First-principles data

BaAu2GeSe2S2 [C2] by r²SCAN+rVV10 => electron mass (at 4° from c) 0.35 m_e, electron mass (at 4° from the normal to the bc plane) 0.41 m_e, electron mass (along b) 0.45 m_e
monoclinic ScBi2O4F [#12] by r2SCAN => density 8.287 g/cm³, mean distance to the nearest neighbour 2.228 Å, lattice constant a 10.53 Å, lattice constant b 3.370 Å, lattice constant c 6.814 Å, β of the conventional cell 115.2 °
K3Ba2PuO6 [C2/m] by HSE06 => theoretical band gap 3.08 eV
Fr2PtS2 [Immm] by r²SCAN+rVV10 shifted to the HSE06 gap => theoretical onset above band gap 0.46 eV, onset of direct absorption at 10 per μm 3.52 eV, direct absorption at 589 nm 0.00 per μm, efficiency of an ideal solar cell 0.5 μm thick by direct absorption 6.6 %